chalcopyrite CdGeAs2 / HSE06+D3 / magnetic moment 0.00 μB per formula unit
Na3POS3 (Cmc21) / r2SCAN / magnetic moment 0.00 μB per formula unit